Computed values

According to r²SCAN, Sn in dilute solid solution in TaFe2 (space group P6_3/mmc, #194) (remark: it replaces Ta; with a chemical potential of -0.25 eV for the replaced atom) has a heat of solution from its element of 0.11 eV.

At the r2SCAN+rVV10 level, Rb2LiCuCl4 (space group Fddd, #70) shows a mean Bader charge (Rb) of 0.87 e, a mean Bader charge (Li) of 0.89 e, a mean Bader charge (Cu) of 0.56 e and a mean Bader charge (Cl) of -0.80 e.

According to r²SCAN, Mn4Co8Ga3Ge (space group R-3m, #166) has a site moments (Ge) of -0.05 μB.

At the r2SCAN+U shifted to the HSE06 gap level, ZnNi3B4O10 (space group P1, #1) shows a refractive index at long wavelengths of 1.78, an electronic permittivity of 3.16, a refractive index at 589 nm of 1.80, a birefringence at long wavelengths of 0.088, a birefringence at 589 nm of 0.094 and a Abbe number of 53.

At the HSE level, Y2CuInS4 (space group Cmcm) shows a theoretical band gap of 1.4 eV.

At the r²SCAN level, Y3MgAl (space group Cmcm) shows a mean Bader charge (Y) of 0.95 e, a mean Bader charge (Mg) of -0.07 e and a mean Bader charge (Al) of -2.62 e.

At the WC level, ScNb2Al4 (space group I4/mmm, #139) (using the ScW2Al4 cell parameters) shows a density of states within about 0.2 eV of the Fermi level of 0.479 states/eV per atom.

At the r²SCAN level, the (011) facet of ErRh3Si2 (space group Imma, #74) (terminated by Er over 2 Rh) shows a work function of 4.0 eV.

At the r²SCAN level, CaTlSbBr6 (space group P312, #149) shows a hole mass (harmonic mean over directions) of 1.324 m_e and a highest zone-centre vibration of the computed cell of 203.6 cm⁻¹.

At the r²SCAN level, CeScSi (space group I4/mmm) shows an elastic constant (C11) of 106 GPa, an elastic constant (C12) of 41.4 GPa, an elastic constant (C13) of 32.1 GPa, an elastic constant (C33) of 133 GPa, an elastic constant (C44) of 34.4 GPa and an elastic constant (C66) of 64.3 GPa.

According to HSE, C on Al's site next to N on O's site in α-Al2O3 (space group R-3c) (remark: C_Al–N_O(-6) can rearrange into a lower defect; C_Al–N_O(-6) has rearranged away from the named sites; some electrons of C_Al–N_O(-6) may be the host's own; C_Al–N_O(-6) may not be converged; the host may rearrange around C_Al–N_O(-6); shallow levels aren't counted) has a lowest stable charge of -6 e.

At the HSE level, C12H12CuN2O6 (space group Cc, #9) shows a theoretical band gap of 4.1 eV.

According to r²SCAN, Y4TaN5 (space group I4, #79) has a density of 7.36 g/cm³, an energy above competing phases of 63 meV/atom, a cohesive energy of 6.61 eV/atom and a states at Fermi level of 0.22 per eV per atom.

According to r2SCAN+rVV10, Ia-3 Y2O3(110) with a R-3m NaInS2(10-11) overlayer has a work of separation of 0.85 J/m², a shortest distance across of 2.14 Å and an interface dipole of 0.41 eV.

According to GGA-PBEsol, Cd4SeTe3 (space group Pm) (remark: without LO-TO splitting) has a highest zone-center phonon frequency of 175 cm⁻¹.

Experimentally, K2Zn(CN)4 (Fd-3m) has a = 12.54 Å (spinel). According to r²SCAN, K2Zn(CN)4 (space group Fd-3m) has a lattice constant a of 12.507 Å.

According to MACE-MPA-0 (machine-learned potential), Cu3GaS6 (space group Cmmm) has a lowest optical phonon at the zone centre (negative if imaginary) of -64.66 cm⁻¹.

According to r²SCAN, Y2RuPt3Ge4 (space group P-4m2, #115) has an absorption of a small sphere in water (400 to 700 nm) of 18 μm²/μm³ and an absorption of a small sphere in water (700 to 1350 nm) of 5.5 μm²/μm³.

According to r²SCAN, Ba4Ca2LaAgHf8O24 (space group Pm, #6) has a shear modulus of 88 GPa and a Young's modulus of 224 GPa.

At the r2SCAN+rVV10 level, C5H12CuIN2S (space group P-1, #2) shows an elastic constant (C11) of 35.6 GPa, an elastic constant (C12) of 9.3 GPa, an elastic constant (C13) of 10.8 GPa, an elastic constant (C22) of 20.3 GPa, an elastic constant (C23) of 9.5 GPa and an elastic constant (C33) of 28.7 GPa.

At the r²SCAN level, Na2BaSi2O6 (space group P2_1, #4) (for T = 300 K) shows a lattice thermal conductivity of 1.5 W/(m K), an isotopically pure lattice thermal conductivity of 1.5 W/(m K), a lattice thermal conductivity in 100 nm grains of 1.3 W/(m K), a lattice thermal diffusivity of 0.69 mm²/s, an isochoric heat capacity of 2.13 MJ/(m³ K) and a heat capacity weighted anharmonic linewidth percent of frequency of 4.1.

According to r2SCAN+rVV10, the (0001) facet of Ag3VSe3S (space group R3m, #160) (terminated by V over 3 Se and, on the other side, terminated by 3 Ag over S) has a mean surface energy of 0.54 J/m² and a mean tensile surface stress averaged over directions of 0.2 N/m.

At the HSE level, the (10-14) facet of Ba3Mn2IrO9 (space group R-3m, #166) (terminated by half a layer of O over Mn2O2, from the bulk band edges) shows a surface electron affinity of 5.0 eV.

At the r²SCAN level, Sr2BeSi2O7 (space group P-42_1m, #113) shows a nearest neighbours (Si–O) of 1.60 Å, a nearest neighbours (Be–O) of 1.68 Å and a nearest neighbours (Sr–O) of 2.44 Å.